Computed values

r2SCAN+U+rVV10 run on MoFrBr6 in C2/c finished: absolute value of the spin moment μS at the Mo site (SOC included) = 1.10 Bohr magnetons, net μ_spin (SOC) = 1.02 μB per formula unit
r2SCAN+U+rVV10 run on MnNBr3 in C2/m finished: energy above the convex hull = 77 meV per atom, crystal density = 3.20 g cm⁻³
r2SCAN+rVV10 with HSE06 band edges run on 1L-AlOCl/1L-GaGeTe finished: barrier height for electrons going from GaGeTe to AlOCl = 2.32 eV
r2SCAN run on BaSn2 in Fd-3m finished: electric field gradient (EFG) Vzz at barium nuclei = 0.00 ×10²¹ V/m², electric field gradient (EFG) Vzz at tin nuclei = 13.8 ×10²¹ V/m², Sn-site field-gradient asymmetry parameter = 0.00
r2SCAN run on Zn(NH3)CO3 in Pna2_1 finished: na = 1.601, index of refraction for b-polarized light = 1.582, refractive index for light polarized along the c axis = 1.513
r2SCAN+D3(BJ) run on HfTi2TaS2Te5Se in Pm finished: volume per atom = 25.8 Å^3/atom
HSE06 run on AlLa3Te6 in Cmc2_1 finished: calculated bandgap = 1.77 eV
HSE06 run on Pa2FeNiO8 in I-4 finished: calculated Eg (direct) = 2.55 eV, calculated Eg (with SOC) = 2.42 eV
r2SCAN run on Ir2NbTi3 in Cmmm finished: minimum titanium–iridium bond distance d_min = 2.68 Å, minimum titanium–niobium bond distance d_min = 2.71 Å
SOGGA run on WSiO4 in I4_1md finished: volume per atom = 9.4 Å^3/atom
HSE06 run on Co2OF3 in C2/m finished: magnitude of the largest Co magnetic moment within atomic spheres = 2.99 Bohr magnetons, magnitude of the largest O magnetic moment within atomic spheres = 0.34 Bohr magnetons
r2SCAN+rVV10 run on TaS2 in C2/m finished: density of states at the Fermi level = 0.38 per eV per atom
r2SCAN+U run on Pt2PdCuO6 in Cmmm finished: energy above the convex hull = 0.0 meV per atom, crystal density = 9.81 g cm⁻³, energy of formation including the spin-orbit interaction = -0.763 eV atom⁻¹
r2SCAN run on In5YLa4 in P4/mmm finished: bulk modulus K = 53 GPa
r2SCAN run on InMn2Zr3 in P4/mmm finished: unscreened plasma frequency = 3.36 eV, Fermi velocity vF (rms) = 3.24 ×10⁵ m/s, ρλ = 15.4 ×10⁻¹⁶ Ω m², smallest principal plasma frequency = 1.45 eV, plasma frequency along the direction where it is highest = 3.98 eV, figure of merit ρλ along the optimal transport axis = 11.0 ×10⁻¹⁶ Ω m²
r2SCAN+rVV10 run on BiAuO3 in Pnma finished: shear modulus G = 30.4 GPa, E = 79.2 GPa, ν = 0.30, crystal density = 10.4 g cm⁻³, bulk modulus (K) = 63.1 GPa, universal anisotropy = 3.0